rev-vdW-DF2 predicts that Al2 Mg2 S3 Te2 [P-3m1, #164] has a unit cell volume of 216.5 Å³, a number of atoms in the cell of 9 and a volume per atom of 24.06 Å³.

r2SCAN meta-GGA predicts that Cu1 Ga6 Pa2 [Fm-3m, #225] has a unit cell volume (Z = 4) of 662.4 Å³.

r²SCAN+rVV10 gives As1 Te1 Zr1 [Immm, #71] a unit cell volume (Z = 4) of 284.9 Å³ and a volume per atom of 23.74 Å³.

HSE06 hybrid DFT gives Bi2 Ni1 O6 [P4_2/mnm, #136] a unit cell volume (Z = 2) of 223.9 Å³.

r²SCAN-L gives Be1 Se2 Te2 Zn3 [Pmm2, #25] a volume of the unit cell of 193.4 Å³, a number of formula units Z of 1 and a volume per atom of 24.18 Å³.

r2SCAN meta-GGA predicts that Li5 P6 Pt6 [Im-3m, #229] has a volume of the unit cell of 520.5 Å³ and a number of formula units Z of 2.

DFT (PBEsol) gives Lu1 Nb1 Se4 [C2/c, #15] a unit-cell volume of 557.6 Å³, a number of formula units Z of 4 and a volume per atom of 23.23 Å³.

r2SCAN meta-GGA gives fluorite-type cobalt disilicide a unit cell volume of 150.1 Å³ and a number of atoms in the cell of 12.